Simulation summary

At the r2SCAN+rVV10, quasi-harmonic to first order, at constant pressure, with the electrons' part, if any level, BeTe (beryllium telluride) (space group F$\bar{4}$3m) shows a r2SCAN isobaric heat capacity at room temperature of 41.8 J/(mol K).